* NaCu4Se3 [P4/mmm, tetragonal]: DFT (PBEsol) volume of the conventional unit cell (8 atoms) 141.8 Å³
* TiNb2Mo5 [I4/mmm, tetragonal]: DFT (PBEsol) volume of the conventional unit cell 252.3 Å³, number of atoms in the cell 16
* rhombohedral KNbO3 [R3m, rhombohedral]: DFT (PBE) volume of the conventional unit cell (hexagonal axes) 200.5 Å³, number of atoms in the cell 15
* CeZrRe4 [P63mc, hexagonal]: DFT (PBE) volume of the conventional unit cell 220.9 Å³, number of formula units Z 2
* BeZn6Se7 [R3m, rhombohedral]: DFT (r2SCAN) volume of the conventional unit cell (hexagonal axes) 922.2 Å³, number of atoms in the cell 42
* BaNi2Sn2 [P21/m, monoclinic]: DFT (PBE) volume of the conventional unit cell 223.4 Å³, number of atoms in the cell 10
* Ba2BiScO5 [Cmc21, orthorhombic]: DFT (r2SCAN) volume of the conventional unit cell 611.3 Å³, number of atoms in the cell 36
* PbTi2SnO6 [Fm-3m, cubic]: DFT (r2SCAN) volume of the conventional unit cell (40 atoms) 485.6 Å³, volume per atom 12.14 Å³
* HfCo5 [F-43m, cubic]: hybrid DFT (HSE06) volume of the conventional unit cell (24 atoms) 317.2 Å³
* 3R-LaCuO2: vdW-DF2 volume of the conventional unit cell (hexagonal axes) 232.8 Å³, number of atoms in the cell 12
* Ti2InN MAX phase: DFT (r2SCAN) volume of the conventional unit cell (8 atoms) 114.5 Å³
* CsIH6 [R-3m, rhombohedral]: MS1 volume of the conventional unit cell (hexagonal axes) 495.3 Å³, number of atoms in the cell 24, volume per atom 20.64 Å³
* GeF4 [I-43m, cubic]: rev-vdW-DF2 volume of the conventional unit cell 166.4 Å³, number of atoms in the cell 10, volume per atom 16.64 Å³
* α-cristobalite SiO2 [P41212]: Vashishta (force field) volume of the conventional unit cell 162.6 Å³, number of atoms in the cell 12
* CaLuAgTe3 [P21/m, monoclinic]: r²SCAN+rVV10 volume of the conventional unit cell 346.7 Å³, number of atoms in the cell 12
* Sn3Pb3Se2Te4 [Pm, monoclinic]: hybrid DFT (HSE06) volume of the conventional unit cell 385.0 Å³, number of atoms in the cell 12
* Ta3Ga2C2 [P63/mmc, hexagonal]: DFT (r2SCAN) volume of the conventional unit cell 198.5 Å³, number of atoms in the cell 14, volume per atom 14.18 Å³
* ErZn3P3 [P63/mmc, hexagonal]: DFT (r2SCAN) volume of the conventional unit cell (14 atoms) 267.1 Å³
* AgAuSe4 [P2/c, monoclinic]: DFT (r2SCAN) volume of the conventional unit cell (Z = 2) 287.6 Å³
* BaAg2SnS4 [I222, orthorhombic]: hybrid DFT (HSE06) volume of the conventional unit cell (Z = 2) 410.7 Å³
* BaCa2La3Ge3Sn3 [C2, monoclinic]: DFT (r2SCAN) volume of the conventional unit cell 720.1 Å³, number of formula units Z 2, volume per atom 30.00 Å³
* CoMnRhS4 [Imma, orthorhombic]: DFT (r2SCAN) volume of the conventional unit cell (Z = 4) 475.4 Å³, volume per atom 16.98 Å³
* CaYCo2Si [Imm2, orthorhombic]: MS1 volume of the conventional unit cell (10 atoms) 181.3 Å³
* LuC8 [P6/mmm, hexagonal]: optB86b-vdW volume of the conventional unit cell 90.20 Å³, number of atoms in the cell 9, volume per atom 10.02 Å³
* La3YSn12 [P4/mmm, tetragonal]: DFT (r2SCAN) volume of the conventional unit cell 435.0 Å³, number of formula units Z 1, volume per atom 27.19 Å³
* ZrRuAuZn [Pmmm, orthorhombic]: hybrid DFT (HSE06) volume of the conventional unit cell 65.00 Å³, number of atoms in the cell 4
* HgMg3O4 [P-4m2]: DFT (PBEsol) volume of the conventional unit cell (8 atoms) 105.2 Å³
* SrLa2Cu2O6 [I4/mmm, tetragonal]: r²SCAN+U volume of the conventional unit cell (Z = 2) 295.0 Å³
* beta-BiF3: DFT (r2SCAN) volume of the conventional unit cell (Z = 4) 212.3 Å³, volume per atom 13.27 Å³
* Cu2Ga2TeS3 [C2]: hybrid DFT (HSE06) volume of the conventional unit cell (16 atoms) 334.7 Å³, volume per atom 20.92 Å³
* Cd5SSe4 [Imm2]: Stillinger-Weber (force field) volume of the conventional unit cell 541.8 Å³, number of formula units Z 2
* PdGa5 [I4/mcm, tetragonal]: DFT (r2SCAN) volume of the conventional unit cell (24 atoms) 410.4 Å³, volume per atom 17.10 Å³